First-principles data

r2SCAN+rVV10 predicts that CuPd(110) on CoSi(001) (FeSi structure) (remark: this method failed its lab check) has a work of separation of 3.67 J/m2, a work of adhesion (limited to the metal's work of cohesion) of 3.67 J/m2 and a wetting angle θ of 28 °. r2SCAN+rVV10 gives monoclinic SrGeO₃(101̄) on tetragonal LiOH(001) a work of separation of 0.43 J/m2, a shortest interfacial contact distance of 1.52 Å and an interface dipole potential of 1.10 eV. r2SCAN+rVV10 predicts that Pm-3n Nb3Sn(111) on R-3m Sb2Te2Se(0001) (remark: this method failed a lab check: work of separation) has a work of separation of 2.57 J/m2. r2SCAN+rVV10 gives P41212 Ti5Si4(100) on F-43m AlSb(110) (remark: this method failed a lab check: work of separation) a work of separation of 1.90 J/m2. r2SCAN+rVV10 gives I4/m Ba2CaWO6(001) on Fd-3m Ge(100) a work of separation of 1.20 J/m2, a shortest interfacial contact distance of 1.90 Å and an interface dipole potential of -3.19 eV. r2SCAN+rVV10 gives orthorhombic ZrGe₂(010) on cubic TaN(100), fit 2 a work of separation of 2.46 J/m2, a shortest interfacial contact distance of 2.69 Å and a contact potential difference Φ(ZrGe₂) − Φ(TaN) of 2.01 eV. r2SCAN+rVV10 gives face-centered cubic Au(111) on hexagonal LaGa₂(0001) a work of separation of 2.78 J/m2, a shortest interfacial contact distance of 2.93 Å and a contact potential difference Φ(Au) − Φ(LaGa₂) of 1.80 eV. r2SCAN+rVV10 gives the Ca-terminated CaSnO₃(010) (orthorhombic perovskite type)–Fe(110) interface (remark: this method failed a lab check: a work of adhesion's change between two substrates) a work of separation of 1.42 J/m2, a work of adhesion (limited to the metal's work of cohesion) of 1.42 J/m2 and a wetting angle θ of 120 °.